DFT results

According to DFT (PBEsol), ordered PbSe₀.₅Te₀.₅ [R-3m] has a conventional cell volume (hexagonal axes) of 368.6 Å³ and a number of atoms in the cell of 12.
At the SevenNet-0 (machine-learned potential) level, monoclinic zirconia [P2₁/c] shows a cell volume V of 146.6 Å³ and a number of formula units Z of 4.
According to vdW-DF2, La₅Si₃ [I4/mcm] has a unit cell volume (32 atoms) of 973.4 Å³ and a volume per atom of 30.42 Å³.
According to r2SCAN meta-GGA, Sr₂PdAg₃Ga₄ [P-4m2] has a volume of the conventional unit cell of 213.7 Å³ and a number of formula units Z of 1.